First-principles data

When Cs3Li2PuCl9 [P-3m1] is calculated with r²SCAN+rVV10, the magnitude of the Pu spin magnetic moment with spin-orbit coupling is 3.66 Bohr magnetons and the total spin moment M_spin with spin–orbit coupling (SOC) is 3.84 μB per formula unit.
When Na4Ag3PbF12 [Im-3] is calculated with DFT-r2SCAN, the magnitude of the Ag spin magnetic moment with spin-orbit coupling is 0.56 Bohr magnetons and the total spin moment M_spin with spin–orbit coupling (SOC) is 2.98 μB per formula unit.
When Co2MnTe6 [C2/m] is calculated with r²SCAN+rVV10, the magnitude of the Mn spin magnetic moment with spin-orbit coupling is 3.39 Bohr magnetons and the total spin moment M_spin with spin–orbit coupling (SOC) is 2.76 μB per formula unit.
When CsRb2NpF8 [I-4m2] is calculated with r²SCAN+U, the magnitude of the Np spin magnetic moment with spin-orbit coupling is 1.69 Bohr magnetons and the total spin moment M_spin with spin–orbit coupling (SOC) is 1.88 μB per formula unit.
When VPdAu [C2/c] is calculated with DFT-r2SCAN, the magnitude of the V spin magnetic moment with spin-orbit coupling is 2.04 Bohr magnetons.
When CeInTe2 [R-3m] is calculated with r²SCAN+rVV10, the magnitude of the Ce spin magnetic moment with spin-orbit coupling is 1.05 Bohr magnetons.
When (NH4)2PuCl6 [Fm-3m] is calculated with r²SCAN+rVV10, the magnitude of the Pu spin magnetic moment with spin-orbit coupling is 3.65 Bohr magnetons.
When Rb3W2Cl9 [P6_3/mmc] is calculated with r²SCAN+U+rVV10, the magnitude of the W spin magnetic moment with spin-orbit coupling is 1.73 Bohr magnetons.
When MgHfCoNi [F-43m] is calculated with DFT-r2SCAN, the magnitude of the Co spin magnetic moment with spin-orbit coupling is 1.39 Bohr magnetons and the magnitude of the Ni spin magnetic moment with spin-orbit coupling is 0.24 Bohr magnetons.
We ran DFT-r2SCAN on WMo2Fe [Cmm2] and found that its magnitude of the Fe spin magnetic moment with spin-orbit coupling is 2.69 Bohr magnetons.
When TiCrIr6 [P-6m2] is calculated with DFT-r2SCAN, the magnitude of the Cr spin magnetic moment with spin-orbit coupling is 2.03 Bohr magnetons.
We ran r²SCAN+rVV10 on half-Heusler CePtBi and found that its magnitude of the Ce spin magnetic moment with spin-orbit coupling is 0.90 Bohr magnetons.
We ran DFT-r2SCAN on LaZr2Sn [Cmcm] and found that its magnitude of the La spin magnetic moment with spin-orbit coupling is 0.19 Bohr magnetons and its total spin moment M_spin with spin–orbit coupling (SOC) is 0.52 μB per formula unit.
We ran r²SCAN+U on Zn2FeNpO6 [P-1] and found that its magnitude of the Fe spin magnetic moment with spin-orbit coupling is 3.40 Bohr magnetons, its magnitude of the Np spin magnetic moment with spin-orbit coupling is 1.06 Bohr magnetons and its total spin moment M_spin with spin–orbit coupling (SOC) is 4.94 μB per formula unit.
We ran DFT-r2SCAN on Sr4PdTl3 [P4/mmm] and found that its magnitude of the Tl spin magnetic moment with spin-orbit coupling is 0.22 Bohr magnetons.
When NiPt3 [R-3m] is calculated with DFT-r2SCAN, the magnitude of the Ni spin magnetic moment with spin-orbit coupling is 1.11 Bohr magnetons and the total spin moment M_spin with spin–orbit coupling (SOC) is 1.68 μB per formula unit.